We ran hybrid DFT (HSE06) on CaPtP (I41md) and found that its conventional cell volume (Z = 4) is 234.2 Å³ and its volume per atom is 19.52 Å³.